DFT results

Crystal & Symmetry & Case & Theory & Remark & Result & experimental value \\
\hline
Ruddlesden–Popper TiLaNaO4 & - & - & r2SCAN & - & formation energy -3.24 eV/atom & - \\
CuRhWTi & P4mm & - & PBE & - & electronic density of states near the Fermi level (within about 0.2 eV) 0.758 states/eV per atom; average electron speed at the Fermi level 2.653 10⁵ m/s & - \\
BePO2N & Cc & - & r2SCAN+rVV10 & - & calculated density 2.84 g/cc; energy above the lowest-energy combination of other phases -18 meV atom⁻¹; E_coh per atom 5.71 eV/atom & - \\
C15 ZrZn2 & Fd-3m & Ag substituting for Zn, 1 in 16 & r2SCAN & - & unit cell dimension a 7.367 Å; mean distance between the dopant and its 6 nearest neighbours 2.629 Å; relative variation of the volume per atom 1.007 % & - \\
FeSi-type OsSi & P213 & - & revPBE & - & computed minimum direct band gap 0.582 eV & band gap 0.34 eV (direct) \\
Th2SrBaO6 & P21/m & - & r2SCAN & - & calculated density 7.38 g/cc; energy above the lowest-energy combination of other phases 52 meV atom⁻¹; E_coh per atom 6.90 eV/atom & - \\
PdRb2Se6 & P-4 & - & r2SCAN+rVV10 & - & average volume per atom 30.2 Å³/atom & - \\
half-Heusler titanium cobalt antimonide & F-43m & +1.2% biaxial strain in the (001) plane & HSE06 & - & computed band-gap energy 1.40 eV & - \\
TlNbF6 & R-3 & - & r2SCAN & - & average volume per atom 16.2 Å³/atom & - \\
Zn2HfSiO6 & R3 & - & revPBE & - & computed minimum direct band gap 3.576 eV & - \\
vanadium antimonate & I41md & start: r²SCAN & G₀W₀@r2SCAN & - & CBM spin splitting (G0W0, r²SCAN starting point) 0.33 eV; quasiparticle spin splitting of the VB edge in r²SCAN-based G_0W_0 2.84 eV & - \\
Ti2HgSi2N5 & R-3m & - & r2SCAN+rVV10 & - & fraction of incident solar radiation absorbed by a flat surface 49 %; plasmonic quality factor −ε1/ε2 at 633 nm 0.42; power reflection coefficient at 633 nm 46 % & - \\
CdAuKPo2 & I-4m2 & - & r2SCAN+rVV10 & - & calculated density 8.08 g/cc; energy above the lowest-energy combination of other phases 79 meV atom⁻¹; E_coh per atom 2.61 eV/atom; electronic density of states at the Fermi level N(EF) 0.01 per eV per atom & - \\
Li2NaP & Fm-3m & - & PET-OMat-S (machine-learned potential) & without LO-TO splitting & top zone-centre optical mode 339 cm⁻¹ & - \\
ytterbium diboride & P6/mmm & - & r2SCAN & - & formation energy -0.49 eV/atom & - \\
HgLi2SiO4 & I-42m & - & r2SCAN & - & calculated density 5.74 g/cc; E_coh per atom 4.59 eV/atom & - \\
ZnO & F-43m & +1.5% biaxial strain in the (111) plane & PBEsol & - & computed minimum direct band gap 0.518 eV & unstrained ZnO (zinc blende, F-43m): band gap 3.27 eV \\
CaFeF6 & Cc & - & r2SCAN+U & - & average volume per atom 13.8 Å³/atom & - \\
InGaSe2 & R3m & sheet, 2 layers & r2SCAN & doubtful: it includes the strain energy of another functional's geometry & cleavage energy Ecl 0.03 J/m2 & - \\
LiFeCoGe & F-43m & - & PBE & - & magnetic moment 0.98 μB per atom & - \\
Ca2PI & R-3m & - & PBEsol & without LO-TO splitting & top zone-centre optical mode 255 cm⁻¹ & - \\
AlBaGeH & P3m1 & -2% biaxial strain in the (0001) plane & HSE06@PBE & - & computed band-gap energy 1.30 eV & - \\
MnZnPN3 & P21 & - & r2SCAN+rVV10 & - & magnetic moment 0.00 μB per atom & - \\
AlRh4Tm & I4/mmm & - & r2SCAN & - & average volume per atom 15.0 Å³/atom & - \\